r2SCAN meta-GGA run on LaMn2Si2B(100) surface (P4/mmm, tetragonal), outermost layer LaMnB, subsurface MnSi2 finished: vacuum work function = 3.41 eV